| Compound | Symmetry | Case | Method | Lattice contribution to the thermal conductivity parallel to a [W/m-K] | Lattice thermal conductivity along the b axis [W/m-K] | κ_L,c [W/m-K] |
|---|---|---|---|---|---|---|
| Ca3AlSb3 | Pnma | at 300 K | r2SCAN+rVV10 | 1.8 | 2.8 | 1.2 |
| Zn4BeS5 | I-4m2 | at 300 K | r2SCAN | 22 | 22 | 16 |